First-principles data

At the r2SCAN+U level, Pt2VO6 (C2/m, No. 12) shows a volume of the unit cell (Z = 6) of 593.5 Å³ and a volume per atom of 10.99 Å³.
At the r2SCAN level, YZrSb (I4/mmm, No. 139) shows a volume of the conventional unit cell (12 atoms) of 304.5 Å³.